Simulation summary

r2SCAN run on orthorhombic MnCoAl5 in #63 finished: B_0 = 116 GPa
r2SCAN run on LaMgAu4Ga2 in R-3m finished: V_zz(La) = 0.33 ×10²¹ V/m², lanthanum electric field gradient (EFG) asymmetry parameter = 0.00, magnitude of the La quadrupole coupling constant = 1.64 MHz, highest zero-field quadrupole resonance frequency of the La nuclei = 0.351 MHz, V_zz(Mg) = 0.76 ×10²¹ V/m², magnesium electric field gradient (EFG) asymmetry parameter = 0.00
r2SCAN run on orthorhombic Ag2CdGeS4 in #33 finished: m*_DOS (electrons) = 0.18 m0, effective density of states for electrons at T = 300 K = 1.8e+18 cm⁻³, energy separation to the next conduction band = 1.03 eV, m_h* = 1.5 m0, hole DOS mass m_dh = 2.1 m0, hole effective density of states (Nv) at 300 K = 7.8e+19 cm⁻³
r2SCAN run on tetragonal Cu5CdSn2Te4Se4 in #111 finished: ΔH_f = -0.28 eV per atom
Boltzmann transport at a constant relaxation time (r²SCAN's bands fitted to HSE06's, with spin-orbit coupling) run on cubic RhSbTe in #198, temperature: 600, bands: hse06 finished: intrinsic (undoped) thermoelectric power at 600 K = 420 μV K⁻¹
r2SCAN run on orthorhombic UMoB4 in #55 finished: V_zz(Mo) = 2.43 ×10²¹ V/m², molybdenum electric field gradient (EFG) asymmetry parameter = 0.88, magnitude of the Mo quadrupole coupling constant = 1.30 MHz, highest zero-field quadrupole resonance frequency of the Mo nuclei = 0.349 MHz
r2SCAN run on monoclinic NaTl2YF6 in #12 finished: effective mass of electrons normal to the (100) plane = 0.29 m0, electron mass parallel to the b-axis = 0.78 m0, electron effective mass along [001] = 0.79 m0
HSE06 run on GeO2, interstitial vanadium diffusion, α-quartz, doubly positive, unpaired electrons: 3 (remark: this method missed its lab check) finished: migration barrier along [0 0 1] = 0.29 eV